SrAlSi2 [No. 164]
functional: r2SCAN meta-GGA
unit cell volume (Z = 2): 183.2 Å³

CsK2InCl6 [R3]
functional: PET-OMat-S (machine-learned potential)
unit cell volume (hexagonal axes): 1079 Å³
number of formula units Z: 3

BaSrCaLaTe4 [No. 10]
functional: BEEF-vdW
unit cell volume (Z = 1): 300.3 Å³

BaC6 [P6/mmm]
functional: DFT (PBEsol)
unit cell volume: 84.91 Å³
number of formula units Z: 1

CsSr7Cu4(AsO4)7(SO4) [No. 6]
functional: r²SCAN+U
unit cell volume (Z = 1): 823.7 Å³

ZrTe2S [No. 11]
functional: rev-vdW-DF2
unit cell volume: 217.4 Å³
number of atoms in the cell: 8

FeAlF6 [No. 148]
functional: r²SCAN+U
unit cell volume (hexagonal axes, 24 atoms): 279.4 Å³
volume per atom: 11.64 Å³

Ca3AsNbO7 [I4mm]
functional: PBE+D3(BJ)
unit cell volume: 324.3 Å³
number of formula units Z: 2
volume per atom: 13.51 Å³